Calculated properties

Zr3TiO8 [P-4m2] by DFT (PBEsol) => unit cell volume 129.1 Å³, number of formula units Z 1
As$_4$CHf$_4$ [I4/mmm] by DFT (PBEsol) => unit cell volume (18 atoms) 454.2 Å³, volume per atom 25.23 Å³
CdRb$_2$SiTe$_4$ [I$\bar{4}$2m] by r2SCAN+rVV10 => unit cell volume (Z = 2) 553.0 Å³, volume per atom 34.56 Å³
Cd$_2$S$_3$TeZn$_2$ [R3m] by optB88-vdW => unit cell volume (hexagonal axes) 610.5 Å³, number of formula units Z 3
alpha-zirconium monosilicide by r2SCAN+D4 => unit cell volume (Z = 4) 140.4 Å³
C$_{13}$H$_9$I$_4$N [P$\bar{1}$] by r2SCAN+rVV10 => unit cell volume (Z = 2) 786.2 Å³
NbV4Cu4P4 [I4/m] by DFT (PBE) => unit cell volume (26 atoms) 333.8 Å³
S$_2$Se$_2$TeZn$_5$ [R3m] by r2SCAN+D3(BJ) => unit cell volume (hexagonal axes) 665.1 Å³, number of formula units Z 3
AlP$_2$Pd$_8$ [C2/m] by DFT (r2SCAN) => unit cell volume 323.8 Å³, number of formula units Z 2
GaLi$_2$Rh [F$\bar{4}$3m] by DFT (r2SCAN) => unit cell volume 210.3 Å³, number of formula units Z 4
Co$_2$FeGa [P4/mmm] by PET-OMat-S (machine-learned potential) => unit cell volume 47.00 Å³, number of atoms in the cell 4, volume per atom 11.75 Å³
Si$_2$Ta$_2$VZr [Cm] by r2SCAN+SOC => unit cell volume (12 atoms) 192.8 Å³, volume per atom 16.06 Å³
NbSe$_4$Zr [P2/m] by GFN1-xTB (tight binding) (remark: doubtful: it relaxed to a cell whose proportions differ from the given one's by over 8%) => unit cell volume 124.2 Å³, number of atoms in the cell 6, volume per atom 20.70 Å³
MoSiTi [Ima2] by DFT (r2SCAN) => unit cell volume (Z = 4) 177.4 Å³, volume per atom 14.79 Å³
BNbRh [Pnma] by DFT (r2SCAN) => unit cell volume (Z = 4) 147.6 Å³
BaCoO$_6$SrU [F$\bar{4}$3m] by GAM => unit cell volume 592.4 Å³, number of atoms in the cell 40
As$_4$CuKZn [I$\bar{4}$m2] by DFT (r2SCAN) => unit cell volume 331.4 Å³, number of atoms in the cell 14
Mo2Rh3Ir3 [Amm2] by DFT (r2SCAN) => unit cell volume 227.0 Å³, number of formula units Z 2
Be$_4$NaP$_3$ [Cmcm] by DFT (r2SCAN) => unit cell volume (32 atoms) 441.9 Å³, volume per atom 13.81 Å³
HfCuGaAl [Pmmm] by PET-OMAD-S (machine-learned potential) => unit cell volume 61.96 Å³, number of atoms in the cell 4, volume per atom 15.49 Å³
MgS$_5$Zn$_4$ [R3m] by DFT (PBEsol) => unit cell volume (hexagonal axes) 595.8 Å³, number of formula units Z 3
Mo$_3$S$_2$Se$_2$ [C2/m] by PET-OMat-S (machine-learned potential) => unit cell volume (14 atoms) 247.5 Å³
AgF$_5$Mg$_2$ [Cmcm] by PET-MAD-S 1.6 (machine-learned potential) => unit cell volume (Z = 4) 393.2 Å³
ScInNb2O8 [P2] by DFT (PBEsol) => unit cell volume (12 atoms) 141.6 Å³
AsBa$_6$Rh$_2$ [C2/m] by r2SCAN+rVV10 => unit cell volume 666.5 Å³, number of formula units Z 2
hexagonal close-packed yttrium by MEAM (force field) => unit cell volume (2 atoms) 66.35 Å³
Cl$_6$PuSc$_2$ [C2/m] by r2SCAN+rVV10 => unit cell volume (Z = 2) 436.0 Å³
SbBPAs [R3m] by DFT (PBEsol) => unit cell volume (hexagonal axes, 12 atoms) 244.1 Å³, volume per atom 20.34 Å³
Bi$_2$O$_{12}$Te$_3$ [C2/c] by DFT (r2SCAN) => unit cell volume 918.0 Å³, number of formula units Z 4
Ba$_3$Bi$_2$Ca$_3$In [P$\bar{6}$2m] by r2SCAN+rVV10 => unit cell volume (9 atoms) 344.8 Å³, volume per atom 38.31 Å³
Na2GeP2Se6 [P312] by r2SCAN+rVV10 => unit cell volume (Z = 1) 279.8 Å³
GaNaNi$_2$ [P6$_3$/mmc] by DFT (PBEsol) => unit cell volume 144.8 Å³, number of atoms in the cell 8